{"formula": "Cs2AgTaTe4", "sg": "P-1", "case": "temperature: 300", "xc": "Boltzmann equation in r2SCAN+rVV10", "mean lattice thermal conductivity in r2SCAN with dispersion forces at 300 K [W/(m K)]": 0.28, "lattice thermal conductivity in its worst direction at 300 K by the Boltzmann equation in r2SCAN [W/(m K)]": 0.26, "ratio of the best direction's lattice thermal conductivity to the worst's at 300 K by the Boltzmann equation in r2SCAN": 1.15, "mean width of the phonons, as a share of their frequency, at 300 K by the Boltzmann equation in r2SCAN [%]": 5.81, "share of the lattice thermal conductivity that is tunnelling between modes at 300 K by the Boltzmann equation in r2SCAN [%]": 30.78}